Compound & Symmetry & System & Functional & Remark & Result \\
\hline
amorphous Al63Mg21Zr16 oxide & - & - & r2SCAN+rVV10 & a learned potential made the glass; this method failed its lab check; its conductivities tend to be low & diffuson thermal conductivity (Allen-Feldman) at 300 K 1.33 W/m-K; 300 K thermal diffusivity 0.517 mm²/s \\
NiPtCu8 & P4/m & +1.6% biaxial strain in the (001) plane & HSE06 & - & E(ε) − E(0) 2.432 meV atom⁻¹; average of the two in-plane principal stresses (tension taken as positive) 1.972 GPa \\
fcc Sc & - & - & r2SCAN & - & Sc 3d PDOS at E$_F$ (states/eV/Sc atom) 0.84 \\
CaPt2Si2 & I4/mmm & (102) surface & r2SCAN & - & surface energy σ 1.09 J/m² \\